Calculated properties

CuSCN (space group P63mc), As on S's site by r²SCAN with HSE06 band edges (remark: further charges may be stable) → number of singly occupied orbitals in the 0 charge state 1, number of singly occupied orbitals in the -1 charge state 0.00
Ag₂GaBO₄ (space group I-4), B vacancy by r²SCAN with HSE06 band edges → number of singly occupied orbitals in the 0 charge state 1, number of singly occupied orbitals in the -1 charge state 0.00
InGa₂Te₃ (space group C2/m), Sb substituting for Te, site 4i at 0.16 0 0.69 by r²SCAN+rVV10 with HSE06 band edges → number of singly occupied orbitals in the 0 charge state 1, number of singly occupied orbitals in the -1 charge state 0.00
ZnInGaO₄ (space group R3m), Mn substituting for Ga by r²SCAN with HSE06 band edges (remark: further charges may be stable) → number of singly occupied orbitals in the +2 charge state 2, number of singly occupied orbitals in the +1 charge state 3, number of singly occupied orbitals in the 0 charge state 4
alpha-GeTe (space group R3m), interstitial As by r²SCAN+rVV10 with HSE06 band edges → number of singly occupied orbitals in the 0 charge state 1, number of singly occupied orbitals in the -1 charge state 0.00
BaTe₄O₉ (space group C2/c), Te interstitial by r²SCAN with HSE06 band edges (remark: further charges may be stable) → number of singly occupied orbitals in the +4 charge state 0.00, number of singly occupied orbitals in the +2 charge state 0.00, number of singly occupied orbitals in the +1 charge state 1, number of singly occupied orbitals in the 0 charge state 0.00, number of singly occupied orbitals in the -2 charge state 0.00, number of singly occupied orbitals in the -4 charge state 0.00
rutile TiO2 (space group P42/mnm), interstitial Ta by r²SCAN with HSE06 band edges (remark: further charges may be stable) → number of singly occupied orbitals in the +5 charge state 0.00, number of singly occupied orbitals in the +4 charge state 1
Ga₂TeS₂ (space group Cc), Te on the S site, site 4a at 0.03 0.41 0.11 by r²SCAN+rVV10 with HSE06 band edges → number of singly occupied orbitals in the +1 charge state 1, number of singly occupied orbitals in the 0 charge state 0.00, number of singly occupied orbitals in the -2 charge state 0.00
Mo₂SeS₃ (space group P3m1), Mo vacancy, site 1b at 1/3 2/3 0.49 by r²SCAN+rVV10 with HSE06 band edges → number of singly occupied orbitals in the +1 charge state 1
CaSe₂O₅ (space group Pbca), La substituting for Ca by r²SCAN with HSE06 band edges (remark: further charges may be stable) → number of singly occupied orbitals in the +1 charge state 0.00, number of singly occupied orbitals in the 0 charge state 1, number of singly occupied orbitals in the -1 charge state 0.00
CaGa₂S₄ (space group Fddd), Li substituting for Ca, site 8b at 0.12 0.12 0.62 by r²SCAN with HSE06 band edges (remark: further charges may be stable) → number of singly occupied orbitals in the 0 charge state 1, number of singly occupied orbitals in the -1 charge state 0.00
GeAs₂O₄ (space group P2₁/c), F substituting for O, site 4e at 0.17 0.7 0.52 by r²SCAN with HSE06 band edges (remark: further charges may be stable) → number of singly occupied orbitals in the +1 charge state 0.00, number of singly occupied orbitals in the 0 charge state 1, number of singly occupied orbitals in the -1 charge state 0.00
SrAl2O4 (space group P21), Li on Sr's site, site 2a at 0.2 0 0.03 by r²SCAN with HSE06 band edges (remark: further charges may be stable) → number of singly occupied orbitals in the 0 charge state 1, number of singly occupied orbitals in the -1 charge state 0.00
Ag2Ti4O9 (space group C2/m), Nb on Ti's site, site 4i at 0.39 0 0.14 by r²SCAN with HSE06 band edges (remark: further charges may be stable) → number of singly occupied orbitals in the +1 charge state 0.00, number of singly occupied orbitals in the 0 charge state 1
BaWTeO₅F₂ (space group P2₁/c), Cl substituting for O, site 4e at 0.27 0.74 0.77 by r²SCAN with HSE06 band edges → number of singly occupied orbitals in the +1 charge state 0.00, number of singly occupied orbitals in the 0 charge state 1, number of singly occupied orbitals in the -1 charge state 0.00
CsAsSe₂ (space group Pbca), As on the Se site, site 8c at 0.02 0.63 0.72 by r²SCAN+rVV10 with HSE06 band edges → number of singly occupied orbitals in the +1 charge state 0.00, number of singly occupied orbitals in the 0 charge state 1, number of singly occupied orbitals in the -1 charge state 0.00